According to RPBE, the (010) surface of GdPd [Cmcm] (remark: on (010), nearest to Pd) has an energy of N2's fragments side by side in RPBE of -0.74 eV.